Simulation summary

TaMoW2 (P4/mmm) was studied in vdW-DF-cx, where its cell volume per atom equals 16.1 Å³/atom.

Within r²SCAN, K5Na(IO3)6 (P1) is found to have a ρ of 4.01 g/cm^3, a decomposition energy (negative if stable) of 12 meV per atom and a cohesive energy of 3.12 eV atom⁻¹.

intermetallic YCuAl (P-62m) was studied in r²SCAN, where its ρ equals 5.22 g/cm^3, its decomposition energy (negative if stable) equals -49 meV per atom, its cohesive energy equals 4.35 eV atom⁻¹ and its DOS at E_F equals 0.60 per eV per atom.

Dy3CuGeS7 (P63) was studied in r²SCAN (remark: 4f moments left out), where its magnetization M equals 0.00 μB per atom.